Task: estimate the PBEsol result for PbK$_4$O$_4$ (space group P-1, triclinic).
Answer: unit cell volume 368.5 Å³ and number of atoms in the cell 18

Task: estimate the rVV10 result for RhCo$_3$O$_8$ (space group R-3m, rhombohedral) (remark: doubtful).
Answer: unit cell volume (hexagonal axes, Z = 3) 378.9 Å³

Task: estimate the TM result for Sc6In4GaSn (space group I4/mmm).
Answer: conventional cell volume 510.1 Å³ and number of atoms in the cell 24

Task: estimate the SG4 result for pyrite-type lead(IV) oxide.
Answer: unit cell volume 155.5 Å³, number of formula units Z 4 and volume per atom 12.96 Å³

Q: What does PET-MAD-S 1.6 (machine-learned potential) give for W$_6$Si$_3$CN$_2$ (space group P2, monoclinic)?
A: The cell volume V is 154.7 Å³ and the number of atoms in the cell is 12.

Task: estimate the r2SCAN result for Ag$_2$RuMgSc (space group I4mm, tetragonal).
Answer: unit-cell volume (10 atoms) 172.3 Å³

Q: What does PBE+U give for Fe$_2$BaF$_8$ (space group I422, tetragonal)?
A: The unit cell volume is 357.9 Å³, the number of formula units Z is 2 and the volume per atom is 16.27 Å³.

Task: estimate the HSE06 result for Be2GeSiAs4 (space group I-4).
Answer: unit-cell volume 308.5 Å³ and number of atoms in the cell 16

Q: What does PBEsol give for HgCd$_2$S$_3$ (space group Cc, monoclinic)?
A: The unit-cell volume is 600.9 Å³ and the number of atoms in the cell is 24.

Q: What does HSE06 give for Li2SnGeSe2S2 (space group Cm)?
A: The conventional cell volume is 370.2 Å³, the number of formula units Z is 2 and the volume per atom is 23.14 Å³.

Task: estimate the LDA result for Al$_2$GaInO$_6$ (space group Cm, monoclinic).
Answer: cell volume 211.6 Å³, number of atoms in the cell 20 and volume per atom 10.58 Å³

Q: What does rVV10 give for PtSn$_2$ZrSe$_8$ (space group C2, monoclinic)?
A: The unit cell volume is 617.0 Å³ and the number of atoms in the cell is 24.

Q: What does PBE give for GaInPAs (space group Pmm2, orthorhombic)?
A: The cell volume V is 100.1 Å³, the number of formula units Z is 1 and the volume per atom is 25.03 Å³.

Q: What does r2SCAN give for InNa$_5$F$_8$ (space group I-4, tetragonal)?
A: The unit-cell volume is 318.9 Å³, the number of formula units Z is 2 and the volume per atom is 11.39 Å³.

Q: What does r2SCAN give for Na2MgZrTe4 (space group P2/m)?
A: The volume of the unit cell (8 atoms) is 232.9 Å³ and the volume per atom is 29.12 Å³.

Q: What does PET-OMAD-S (machine-learned potential) give for BaSrAg2As2 (space group P-3m1)?
A: The unit cell volume is 152.7 Å³ and the number of formula units Z is 1.

Task: estimate the PBE result for Ag$_3$Ta (space group Pm-3m, cubic).
Answer: unit cell volume 72.27 Å³ and number of atoms in the cell 4

Task: estimate the rev-vdW-DF2 result for Na3HO (space group R-3m).
Answer: unit cell volume (hexagonal axes) 454.5 Å³ and number of formula units Z 6

Task: estimate the PET-OMat-S (machine-learned potential) result for Sn$_2$SiGe$_3$ (space group P3m1, trigonal).
Answer: unit cell volume 327.8 Å³ and number of formula units Z 2

Task: estimate the r2SCAN result for Ni$_2$Li$_7$As$_3$ (space group P3m1, trigonal).
Answer: unit cell volume 150.8 Å³, number of formula units Z 1 and volume per atom 12.57 Å³

Task: estimate the HSE06 result for Ga$_3$Zn$_3$Hf (space group R-3m, rhombohedral).
Answer: unit cell volume (hexagonal axes, Z = 3) 382.7 Å³ and volume per atom 18.22 Å³

Q: What does PBE give for famatinite-type Cu$_3$AsSe$_4$?
A: The unit cell volume (16 atoms) is 355.8 Å³.

Task: estimate the PET-OMat-S (machine-learned potential) result for TlNa$_2$SbSe$_4$ (space group I-42m, tetragonal).
Answer: volume of the unit cell (Z = 2) 514.8 Å³ and volume per atom 32.18 Å³

Q: What does r2SCAN give for SnZn$_2$Ag$_4$SiO$_8$ (space group P1, triclinic)?
A: The cell volume is 222.6 Å³, the number of formula units Z is 1 and the volume per atom is 13.91 Å³.

Q: What does r2SCAN give for AlRu$_7$ (space group Fm-3m, cubic)?
A: The unit cell volume (32 atoms) is 435.1 Å³.

Q: What does SevenNet-0 (machine-learned potential) give for HfAc$_2$N$_2$S$_2$ (space group I4/mmm, tetragonal)?
A: The cell volume is 276.9 Å³ and the number of atoms in the cell is 14.

Task: estimate the r2SCAN+rVV10 result for SrNaP (space group P4/nmm, tetragonal).
Answer: cell volume (6 atoms) 151.8 Å³

Q: What does LDA give for TiSn$_4$S$_4$Se$_6$ (space group P3m1, trigonal)?
A: The unit cell volume (15 atoms) is 339.9 Å³.

Task: estimate the r2SCAN result for NaLiHg2I6 (space group Cm).
Answer: unit-cell volume 769.6 Å³ and number of formula units Z 2

Task: estimate the r2SCAN+rVV10 result for ordered Ge$_{0.5}$Si$_{0.5}$F$_3$ (space group Fmmm, orthorhombic).
Answer: unit cell volume 496.3 Å³ and number of atoms in the cell 32

Q: What does BLYP give for AlPtCoTa (space group F-43m, cubic)?
A: The volume of the unit cell is 247.0 Å³ and the number of atoms in the cell is 16.

Task: estimate the PBEsol result for hcp nickel.
Answer: conventional cell volume 20.89 Å³, number of atoms in the cell 2 and volume per atom 10.45 Å³